r2SCAN with HSE06 band edges run on TiSi₂O₆ (C2/c), titanium-site niobium (Nb(Ti)) finished: zero-phonon line energy E_ZPL for capture of a hole by the defect with charge 0 = 4.23 eV, Franck-Condon shift d_FC for capture of a hole by a center of charge 0 = 0.96 eV, avg. phonon energy (h⁺ capture at q = 0) = 91 meV, Huang–Rhys factor (lower bound) for hole capture in the 0 charge state = 10.6, classical energy barrier for hole capture by multiphonon emission at charge 0 = 2.78 eV, luminescence band maximum for radiative capture of a hole by the defect with charge 0 = 3.27 eV